Compound	Space group	Method	Result
La3NiSi3	Imm2	r²SCAN	shear modulus 34 GPa; Young's modulus 88 GPa
Al2 S4 Sr1	R-3m	r²SCAN+rVV10	shear modulus 20 GPa; Young's modulus 52 GPa
O5 Sb1 V1	C2/c	r²SCAN+U	shear modulus 41 GPa; Young's modulus 99 GPa
Cd2 O1 S1	I-42d	r²SCAN	shear modulus 16.5 GPa; Young's modulus 46.3 GPa; Poisson ratio 0.41; density 5.59 g/cm³; hydrostatic bulk modulus 81.2 GPa; universal anisotropy index 2.1
B6 Cr1 Ti2	P6/mmm	r²SCAN	shear modulus 244 GPa; Young's modulus 552 GPa; Poisson ratio 0.13; density 4.73 g/cm³; hydrostatic bulk modulus 245 GPa; universal anisotropy index 0.17
Cr1 Cs2 H6 K1	Fm-3m	r²SCAN	shear modulus 14.6 GPa; Young's modulus 35.9 GPa; Poisson ratio 0.23; density 3.39 g/cm³; hydrostatic bulk modulus 22.3 GPa; universal anisotropy index 0.05
Co3 Ni1 O8 Pb1	C2/m	r²SCAN+U	shear modulus 70.3 GPa; Young's modulus 178 GPa; Poisson ratio 0.27; density 6.36 g/cm³; hydrostatic bulk modulus 123 GPa; universal anisotropy index 0.62
Mo2 Ta5 W5	C2/m	r²SCAN	shear modulus 101 GPa; Young's modulus 269 GPa
SrLaPd2	Pmmn	r²SCAN	shear modulus 19 GPa; Young's modulus 51 GPa
Mg7 Sc1	I4/mmm	r²SCAN	shear modulus 17.6 GPa; Young's modulus 46.4 GPa; Poisson ratio 0.32; density 1.96 g/cm³; hydrostatic bulk modulus 42.3 GPa; universal anisotropy index 15
N8 Sc3 Ti5	R-3m	r²SCAN	shear modulus 193 GPa; Young's modulus 466 GPa
Fe3PtN	Pm-3m	r²SCAN	shear modulus 72.9 GPa; Young's modulus 197 GPa; Poisson ratio 0.35; density 11 g/cm³; hydrostatic bulk modulus 218 GPa; universal anisotropy index 0.08
La1 Se1 Te1 Y1	R3m	r²SCAN+rVV10	shear modulus 37.5 GPa; Young's modulus 95.5 GPa; Poisson ratio 0.27; density 6.30 g/cm³; hydrostatic bulk modulus 69.6 GPa; universal anisotropy index 0.86
K2 Pd1 Te1	Cmcm	r²SCAN+rVV10	shear modulus 10 GPa; Young's modulus 28 GPa
Fe11 Si5	Pm-3m	r²SCAN	shear modulus 106 GPa; Young's modulus 276 GPa
Mn2 Ni3 Pt3	Pmmm	r²SCAN	shear modulus 94.4 GPa; Young's modulus 244 GPa; Poisson ratio 0.29; density 13.7 g/cm³; hydrostatic bulk modulus 197 GPa; universal anisotropy index 0.87